Crystal; Space group; Case; Theory; Remark; Result
orthorhombic Ti5Co6Cu; No. 71; -; rMS-RPBEl; -; electronic density of states near the Fermi level (within about 0.4 eV) 0.861 states/eV per atom
hexagonal Ta3V3Si2Ge; No. 174; -; DFT (LDA); -; "electronic density of states near the Fermi level (within about 0.4 eV) 0.959 states/eV per atom; spin polarization ratio near the Fermi energy -1.64 %; maximum site-projected spin moment 0.305 μB"
monoclinic Ta2Nb2Ru5Co; No. 8; Cm configuration, 80% heteroatomic pairs; BEEF-vdW; -; electronic density of states near the Fermi level (within about 0.4 eV) 0.659 states/eV per atom
Cr8Ni; C2/m; -; DFT-PBEsol; -; electronic density of states near the Fermi level (within about 0.4 eV) 1.174 states/eV per atom
Sc6CuAuIn4; I4/mmm; +3% biaxial strain in the (001) plane; HSE12s; -; "electronic density of states near the Fermi level (within about 0.4 eV) 0.495 states/eV per atom; strain-induced change in total energy 10.49 meV atom⁻¹; mean biaxial stress (tension positive) 2.535 GPa"
monoclinic TiGe3Te8; No. 3; -; r2SCAN+SOC; -; electronic density of states near the Fermi level (within about 0.4 eV) 0.449 states/eV per atom
triclinic SrMg11Pt; No. 2; neutral platinum-on-magnesium antisite (next to 8 Mg and 2 Pt), calculated in a cell of 26 atoms; LAK; -; electronic density of states near the Fermi level (within about 0.4 eV) 0.456 states/eV per atom
trigonal VSnGe; No. 153; -; DFT-r2SCAN; -; "electronic density of states near the Fermi level (within about 0.4 eV) 0.448 states/eV per atom; spin polarization ratio near the Fermi energy 2.06 %; polycrystalline shear modulus in the Voigt-Reuss-Hill approximation 73.04 GPa; E_Hill 179.9 GPa; maximum site-projected spin moment 1.133 μB; energy relative to the composition-weighted average of VGe2 and VSn2 in their P6222 forms 53.80 meV atom⁻¹"
triclinic YZr4O9; No. 1; neutral oxygen vacancy (site 2 of 9), calculated in a cell of 28 atoms; DFT-PBEsol; -; electronic density of states near the Fermi level (within about 0.4 eV) 0.178 states/eV per atom
hexagonal Ca5Mg; No. 187; silver substitutional on magnesium, 1/4 substitution; DFT-PBEsol; -; electronic density of states near the Fermi level (within about 0.4 eV) 1.202 states/eV per atom
La4GeTe3; Cmmm; Al substituting for Ge, 1 in 4; r2SCAN+SOC; -; electronic density of states near the Fermi level (within about 0.4 eV) 0.460 states/eV per atom
rhombohedral Hf3Ti4TaN8; No. 166; -; DFT-r2SCAN; -; electronic density of states near the Fermi level (within about 0.4 eV) 0.390 states/eV per atom
CrV2CN2; Fmmm; +0.5% biaxial strain in the (001) plane; DFT-r2SCAN; doubtful; "electronic density of states near the Fermi level (within about 0.4 eV) 0.512 states/eV per atom; maximum site-projected spin moment 1.982 μB; strain-induced change in total energy 0.795 meV atom⁻¹; mean biaxial stress (tension positive) 2.600 GPa"
tetragonal La2Zn5Al3; No. 115; neutral aluminum vacancy (4-fold site), calculated in a cell of 40 atoms; DFT-HSE06; -; electronic density of states near the Fermi level (within about 0.4 eV) 0.409 states/eV per atom
Au2Cu13; P-1; Pd substituting for Au, 1 in 4; DFT (LDA); -; electronic density of states near the Fermi level (within about 0.4 eV) 0.290 states/eV per atom
rhombohedral YZr3Al8; No. 160; niobium substitutional on zirconium (next to 12 Al and 4 Zr), 1/12 substitution; DFT-HSE06; -; electronic density of states near the Fermi level (within about 0.4 eV) 0.303 states/eV per atom
tetragonal As8O8Te3S; No. 123; -; DFT-HSE06; -; electronic density of states near the Fermi level (within about 0.4 eV) 0.064 states/eV per atom
trigonal TiVSn2S8; No. 164; -3.6% biaxial strain parallel to (0001); LDA (VWN); -; "electronic density of states near the Fermi level (within about 0.4 eV) 0.309 states/eV per atom; spin polarization ratio near the Fermi energy 35.21 %; maximum site-projected spin moment 0.952 μB"
orthorhombic Ga2BiSbSe8; No. 65; -; optB86b-vdW; -; electronic density of states near the Fermi level (within about 0.4 eV) 0.753 states/eV per atom
trigonal V3Si5C8; No. 156; -; DFT-PBEsol; -; "electronic density of states near the Fermi level (within about 0.4 eV) 0.390 states/eV per atom; spin polarization ratio near the Fermi energy 11.32 %; maximum site-projected spin moment 0.616 μB"
full-Heusler MnCo2Al; -; iridium substitutional on cobalt, 1/16 substitution; DFT-PBEsol; -; "electronic density of states near the Fermi level (within about 0.4 eV) 0.674 states/eV per atom; spin polarization ratio near the Fermi energy 68.39 %; total magnetic moment per cell 32.08 μB; maximum site-projected spin moment 2.634 μB"
monoclinic Ti2TaNbCu8; No. 12; -2% biaxial strain parallel to (010); DFT-HSE06; -; "electronic density of states near the Fermi level (within about 0.4 eV) 0.348 states/eV per atom; strain-induced change in total energy 11.89 meV atom⁻¹; mean biaxial stress (tension positive) -7.322 GPa"
tetragonal La2CuIn7; No. 99; silver substitutional on copper, 1/4 substitution; vdW-DF-C09; -; electronic density of states near the Fermi level (within about 0.4 eV) 0.426 states/eV per atom
triclinic IrRh2Al8; No. 1; neutral rhodium-on-aluminum antisite (site 8 of 8), calculated in a cell of 33 atoms; DFT-r2SCAN; -; electronic density of states near the Fermi level (within about 0.4 eV) 0.333 states/eV per atom